With DFT-r2SCAN, we obtain for Cu5 Pd7 (C2/m) a unit cell volume (24 atoms) of 326.5 Å³.

With DFT-r2SCAN, we obtain for La1 Mg2 Rh1 Sr1 (P4/mmm) a unit cell volume of 149.8 Å³ and a number of atoms in the cell of 5.

With r²SCAN+rVV10, we obtain for H2 Hf1 Se1 (R-3m) a volume of the conventional unit cell (hexagonal axes) of 305.5 Å³ and a number of formula units Z of 6.

Calculations on RhIr4Ga5 (P4/mmm) with DFT-r2SCAN yield a volume of the conventional unit cell (10 atoms) of 137.9 Å³ and a volume per atom of 13.79 Å³.

Calculations on Cd2 Pb1 Se2 Te2 Zn1 (Cm) with rev-vdW-DF2 yield a volume of the unit cell (16 atoms) of 513.2 Å³.

With DFT-PBEsol, we obtain for B20 RuSi a cell volume of 103.0 Å³, a number of atoms in the cell of 8 and a volume per atom of 12.88 Å³.

Calculations on Bi1 In1 O3 (R-3) with r²SCAN+rVV10 yield a volume of the conventional unit cell (hexagonal axes) of 467.1 Å³ and a number of formula units Z of 6.

Calculations on O8 Ti1 Zr3 (Pm-3m) with DFT-PBEsol yield a volume of the unit cell of 125.0 Å³ and a number of formula units Z of 1.

Calculations on α-RuBr3 with r²SCAN+rVV10 yield a unit cell volume (hexagonal axes, 24 atoms) of 630.5 Å³.

Calculations on Ba2 Cr2 Cs1 F11 (I4/mmm) with DFT-r2SCAN yield a cell volume of 549.4 Å³ and a number of formula units Z of 2.

With PET-OMat-S (machine-learned potential), we obtain for Ca1 S1 Se1 Zn1 (Pmm2) a unit-cell volume (4 atoms) of 109.1 Å³.

With DFT-r2SCAN, we obtain for Au1 Ga2 Ti2 (P4/mbm) a unit cell volume of 162.8 Å³ and a number of atoms in the cell of 10.

With DFT-r2SCAN, we obtain for As2 Ni4 Sc1 (P42/mnm) a unit cell volume of 184.0 Å³ and a number of atoms in the cell of 14.

Calculations on ordered Ba0.5Sr0.5ZrO3 (I-42m) with rigid-ion Morse (force field) yield a unit cell volume of 290.4 Å³, a number of atoms in the cell of 20 and a volume per atom of 14.52 Å³.

With OFR2, we obtain for U2Ta (P6/mmm) a unit cell volume of 56.43 Å³ and a number of formula units Z of 1.

With PET-OMat-S (machine-learned potential), we obtain for Hf1 Mg2 O6 Si1 (R3) a unit-cell volume (hexagonal axes) of 307.9 Å³ and a number of formula units Z of 3.

With DFT-r2SCAN, we obtain for B1 Dy3 Pb1 (Pm-3m) a unit cell volume (5 atoms) of 126.5 Å³ and a volume per atom of 25.31 Å³.

With DFT-PBEsol, we obtain for tetragonal Mo5Si3 a unit cell volume of 449.6 Å³ and a number of atoms in the cell of 32.

Calculations on Cd2 In1 K1 Te4 (I-42m) with DFT-PBE yield a unit cell volume of 647.0 Å³ and a number of formula units Z of 2.

With r²SCAN+rVV10, we obtain for Br5 In3 Sn1 (P212121) a volume of the conventional unit cell of 1133 Å³, a number of atoms in the cell of 36 and a volume per atom of 31.48 Å³.

Calculations on Cu1 Lu1 Se2 (P-4n2) with r²SCAN+D4 yield a unit-cell volume (8 atoms) of 174.6 Å³.

Calculations on Ti6InGaN2 (P4/mmm) with DFT-PBEsol yield a unit cell volume of 138.5 Å³ and a number of formula units Z of 1.

With DFT-r2SCAN, we obtain for CuP (F-43m) a cell volume (Z = 4) of 137.0 Å³.

Calculations on Mn3 Pt1 (Pm-3n) with DFT-r2SCAN yield a unit cell volume (Z = 2) of 121.4 Å³ and a volume per atom of 15.18 Å³.

With vdW-DF-cx, we obtain for Ge2 Ni2 Pd1 Si1 (P4mm) a unit-cell volume (6 atoms) of 84.07 Å³.

With DFT-PBEsol, we obtain for Ga1 In1 S4 Zn1 (I-4) a unit cell volume (14 atoms) of 304.8 Å³ and a volume per atom of 21.77 Å³.

Calculations on AgCd2AlSe4 (Amm2) with DFT-r2SCAN yield a unit cell volume of 433.8 Å³ and a number of formula units Z of 2.

Calculations on Tl2Mo2O7 (P-1) with DFT-r2SCAN yield a cell volume (Z = 2) of 374.0 Å³.

Calculations on C4 Ni1 Sc3 (Immm) with PET-OMat-S (machine-learned potential) yield a conventional cell volume of 180.8 Å³ and a number of formula units Z of 2.

Calculations on β-TiCu3 with DFT-PBE yield a unit-cell volume (8 atoms) of 104.2 Å³ and a volume per atom of 13.03 Å³.

With BLYP, we obtain for rock-salt CaO a unit-cell volume (8 atoms) of 115.5 Å³.

With DFT-PBEsol, we obtain for Ir1 K1 Te2 (C2/m) a cell volume (Z = 2) of 222.2 Å³.